DFT results

Compound; Symmetry; Method; Result
AlNiY; P-62m; r2SCAN; cell volume (9 atoms) 162.4 Å³
Hf11N12; R-3m; r²SCAN+rVV10; "cell volume (hexagonal axes) 807.3 Å³; number of formula units Z 3"
marcasite-type RuTe2; Pnnm; r2SCAN; "cell volume (6 atoms) 138.8 Å³; volume per atom 23.13 Å³"
LaFeSi; P4/nmm; MACE-MPA-0 (machine-learned potential); "cell volume (Z = 2) 117.2 Å³; volume per atom 19.54 Å³"
ZnCs2Br4; Pnma; r²SCAN+rVV10; "cell volume (Z = 4) 1029 Å³; volume per atom 36.75 Å³"
cubic FeLaO3; Pm-3m; HSE06; "cell volume 60.22 Å³; number of atoms in the cell 5"
Rh2Nb3Ta3; R32; r2SCAN; "cell volume (hexagonal axes) 408.2 Å³; number of formula units Z 3"
YKSiS4; P21; r2SCAN; cell volume (Z = 2) 347.8 Å³
Sn3MoAs6; P21; r²SCAN+rVV10; "cell volume 1790 Å³; number of formula units Z 8; volume per atom 22.37 Å³"
Ru3Cu3NbTa2Ti3; Cmm2; r²SCAN+rVV10; "cell volume (24 atoms) 352.0 Å³; volume per atom 14.66 Å³"
Sn3Pb5; R3m; HSE06; cell volume (hexagonal axes, 24 atoms) 943.6 Å³
FeCoP; P4/nmm; r2SCAN; "cell volume 67.20 Å³; number of atoms in the cell 6; volume per atom 11.20 Å³"
TiB; Pnma; r2SCAN; "cell volume 84.74 Å³; number of atoms in the cell 8; volume per atom 10.59 Å³"
TiMo3W2PtCu; Pm; EAM (force field); "cell volume 128.0 Å³; number of atoms in the cell 8; volume per atom 16.00 Å³"
Zn2Sc2(CN2)5; C2/m; r²SCAN+D4; "cell volume 455.6 Å³; number of formula units Z 2; volume per atom 11.99 Å³"
Rh5NbMg4; P4/mmm; r2SCAN; "cell volume 151.3 Å³; number of formula units Z 1"